Calculated properties

crystal & space group & theory & result \\
\hline
ScPdZn & I4mm, no. 107 & r2SCAN & field gradient Vzz (Sc) 0.16 ×10²¹ V/m²; field gradient's asymmetry (Sc) 0.00; quadrupole coupling size (Sc) 0.853 MHz; highest NQR line (Sc) 0.183 MHz; field gradient Vzz (Pd) -4.43 ×10²¹ V/m²; field gradient's asymmetry (Pd) 0.00 \\
Sr$_3$O(CO$_4$) & I4/mcm, no. 140 & r2SCAN & field gradient Vzz (C) -0.032 ×10²¹ V/m²; field gradient's asymmetry (C) 0.00 \\
SrPtGaGe$_2$ & I-4m2, no. 119 & r2SCAN & field gradient Vzz (Sr) -0.96 ×10²¹ V/m²; field gradient's asymmetry (Sr) 0.00; quadrupole coupling size (Sr) 7.09 MHz; highest NQR line (Sr) 1.18 MHz; field gradient Vzz (Ga) -5.68 ×10²¹ V/m²; field gradient's asymmetry (Ga) 0.00 \\
BaNi$_2$Zn & R-3m, no. 166 & r2SCAN & field gradient Vzz (Ba) -14.5 ×10²¹ V/m²; field gradient's asymmetry (Ba) 0.00; quadrupole coupling size (Ba) 82.8 MHz; highest NQR line (Ba) 41.4 MHz; field gradient Vzz (Ni) 4.20 ×10²¹ V/m²; field gradient's asymmetry (Ni) 0.00 \\
BaP$_4$O$_{11}$ & P2$_1$/c, no. 14 & r2SCAN & field gradient Vzz (Ba) -13.7 ×10²¹ V/m²; field gradient's asymmetry (Ba) 0.11; quadrupole coupling size (Ba) 78.3 MHz; highest NQR line (Ba) 39.2 MHz \\
V$_6$GaP & Pm-3, no. 200 & r2SCAN & field gradient Vzz (V) -2.21 ×10²¹ V/m²; field gradient's asymmetry (V) 0.92; quadrupole coupling size (V) 2.78 MHz; highest NQR line (V) 0.541 MHz; field gradient Vzz (Ga) 0.00 ×10²¹ V/m²; field gradient Vzz (P) 0.00 ×10²¹ V/m² \\
Pb$_2$Mn$_3$O$_8$ & C2/m, no. 12 & r²SCAN+U+rVV10 & field gradient Vzz (Pb) -26.0 ×10²¹ V/m²; field gradient's asymmetry (Pb) 0.19 \\
Zr$_2$Ru$_6$B & Fm-3m, no. 225 & r2SCAN & field gradient Vzz (Zr) 0.00 ×10²¹ V/m²; field gradient Vzz (Ru) -7.24 ×10²¹ V/m²; field gradient's asymmetry (Ru) 0.00; quadrupole coupling size (Ru) 80.5 MHz; highest NQR line (Ru) 24.1 MHz; field gradient Vzz (B) 0.00 ×10²¹ V/m² \\
AgBi2SnSe5 & Cmc21 & r²SCAN+rVV10 & field gradient Vzz (Ag) -8.86 ×10²¹ V/m²; field gradient's asymmetry (Ag) 0.29; field gradient Vzz (Sn) -0.35 ×10²¹ V/m²; field gradient's asymmetry (Sn) 0.37 \\
In$_3$PaF$_8$ & Pm-3m, no. 221 & r2SCAN & field gradient Vzz (In) 2.10 ×10²¹ V/m²; field gradient's asymmetry (In) 0.00; quadrupole coupling size (In) 39.2 MHz; highest NQR line (In) 6.54 MHz; field gradient Vzz (Pa) 0.00 ×10²¹ V/m²; field gradient Vzz (F) 4.31 ×10²¹ V/m² \\
KAgMnBr$_6$ & P312, no. 149 & r²SCAN+U+rVV10 & field gradient Vzz (K) -0.55 ×10²¹ V/m²; field gradient's asymmetry (K) 0.00; quadrupole coupling size (K) 0.804 MHz; highest NQR line (K) 0.402 MHz; field gradient Vzz (Ag) 1.06 ×10²¹ V/m²; field gradient's asymmetry (Ag) 0.00 \\
TaNi$_5$Pt$_6$ & Cmmm, no. 65 & r2SCAN & field gradient Vzz (Ta) -7.65 ×10²¹ V/m²; field gradient's asymmetry (Ta) 0.74; quadrupole coupling size (Ta) 586 MHz; highest NQR line (Ta) 118 MHz \\
TlCr$_2$Se$_4$ & P2/m, no. 10 & r²SCAN+rVV10 & field gradient Vzz (Tl) -12.1 ×10²¹ V/m²; field gradient's asymmetry (Tl) 0.18 \\
AcCoIrO$_6$ & P312, no. 149 & r²SCAN+U & field gradient Vzz (Co) 0.23 ×10²¹ V/m²; field gradient's asymmetry (Co) 0.00; quadrupole coupling size (Co) 2.33 MHz; highest NQR line (Co) 0.499 MHz; field gradient Vzz (Ac) -30.8 ×10²¹ V/m²; field gradient's asymmetry (Ac) 0.00 \\
Rb$_2$TlIrCl$_6$ & Pmmn, no. 59 & r²SCAN+rVV10 & field gradient Vzz (Rb) 1.33 ×10²¹ V/m²; field gradient's asymmetry (Rb) 0.27; quadrupole coupling size (Rb) 4.31 MHz; highest NQR line (Rb) 2.18 MHz; field gradient Vzz (Tl) 1.65 ×10²¹ V/m² \\
Ba$_3$Au$_2$Sb$_2$ & C2/m, no. 12 & r²SCAN+rVV10 & field gradient Vzz (Sb) 35.3 ×10²¹ V/m²; field gradient's asymmetry (Sb) 0.56; quadrupole coupling size (Sb) 463 MHz; highest NQR line (Sb) 132 MHz \\